Pt2TiMg (space group No. 225) / DFT (r2SCAN) / shear elastic modulus: 31 GPa / elastic modulus: 89 GPa